Simulation summary

Crystal & Space group & Case & Functional & Remark & Result & observed \\
\hline
MgZn₂CrN₄ & Pmn2₁ & - & DFT (r2SCAN) & - & shortest Cr–N distance 1.72 Å; shortest Zn–N distance 2.00 Å; shortest Mg–N distance 2.07 Å & - \\
ScTi3As2 & I4mm & - & DFT-PBEsol & - & average volume per atom 16.4 A^3/atom & - \\
Na3SbO3 & I-43m & - & DFT (r2SCAN) & - & conduction-band effective mass 6.20 m₀ & - \\
I3Cl & Cmc21 & - & r²SCAN+rVV10 & - & E_hull 81 meV/atom; E_coh 1.47 eV atom⁻¹; volumetric mass density 3.70 g/cm³; heat of formation with spin-orbit effects included -0.062 eV atom⁻¹ & - \\
C₆H₈BaN₆O₈ & P1̄ & - & r²SCAN+rVV10 & - & second-order elastic constant C44 23.0 GPa; second-order elastic constant C55 14.3 GPa; second-order elastic constant C66 21.4 GPa; second-order elastic constant C14 -4.3 GPa; second-order elastic constant C15 2.8 GPa; second-order elastic constant C16 -8.4 GPa & - \\
Fe₃Ni₃Pt₂ & Pmmm & - & DFT (r2SCAN) & - & Fe 3d contribution to N(E_F) in states per eV per Fe atom 0.41; Ni 3d contribution to N(E_F) in states per eV per Ni atom 0.61; Pt 5d contribution to N(E_F) in states per eV per Pt atom 0.19 & - \\
SnO (tin(II) oxide) & Cmce & - & r²SCAN and r²SCAN+rVV10 & has imaginary modes & clamped-ion dielectric permittivity ε(∞) 7.20; optical refractive index 2.68; n_max − n_min 0.320; sub-bandgap reflectance 0.209; clamped-ion polarisability 5.68 Å³ per formula unit; highest polar LO phonon frequency 576 cm^-1 & SnO (P4/nmm): refractive index 2.78 (at 589 nm) \\
Sr₂IrAl₃ & P6₃/mmc & - & DFT (r2SCAN) & - & ⟨ε_2^inter⟩ (800–2500 nm) 24 & - \\
FeP₃ & P1̄ & - & r²SCAN + spin-orbit coupling & The undoped crystal's own electrons and holes change the coefficient by 10 μV/K or more up to 10¹⁸ per cm³ at 600 K and up to 10¹⁹ at 900 K, and the second set's often at heavier doping and lower temperature too. Those values, of which some even have their sign reversed, hang on the gap, and on giving electrons and holes the same relaxation time. r2SCAN usually makes a gap too narrow & Seebeck coefficient S of the undoped material at 600 K -202 μV/K; Seebeck coefficient S of the undoped material at 900 K -123 μV/K & - \\
La₃Au₈Sn₃ & C2/m & - & DFT (r2SCAN) & - & Fermi-level DOS including spin-orbit effects 0.38 per eV per atom & - \\
SrNi₃Sn₂ & C2/m & - & DFT (r2SCAN) & - & shortest Ni–Ni distance 2.31 Å; shortest Ni–Sn distance 2.49 Å; shortest Sr–Ni distance 3.08 Å & - \\
Rb₃EuF₇ & Cm & - & hybrid DFT (HSE06) & - & calculated band gap 1.04 eV & - \\
Li₃Tl₃MnCl₈ & R3̄m & - & r²SCAN+U+rVV10 & - & E_hull 52 meV/atom; volumetric mass density 4.49 g/cm³; heat of formation with spin-orbit effects included -1.544 eV atom⁻¹ & - \\
famatinite-type In3GaAs4 & I-42m & +1.5% uniaxial strain along [001] & DFT (r2SCAN) & - & ⟨ε_⊥⟩ -0.503 % & - \\
Cs₁₅AgPd₈I₁₆Cl₃₂ & Cm & - & r²SCAN, harmonic & - & min. optical phonon freq. at Γ (DFT-r2SCAN, neg. if imag.) 17 cm^-1; highest Γ-point phonon frequency without LO-TO splitting (r2SCAN) 337 cm^-1; frequency of the leading phonon instability in r²SCAN (negative, 0 if no mode is unstable) 0 cm^-1; maximum phonon wavenumber at the r2SCAN level 341 cm^-1; avg. phonon freq. (DFT, r2SCAN) 114 cm^-1; band-edge frequency ratio f_upper/f_lower of the first phononic bandgap calculated with r2SCAN (1 if no gap exists) 1.11 & - \\
I4/mmm In(110) on Pmn21 AgCd2GaS4(100) & - & - & r²SCAN+rVV10 & - & minimum distance across the interface d_min 2.59 Å; interface dipole potential -0.801 eV & - \\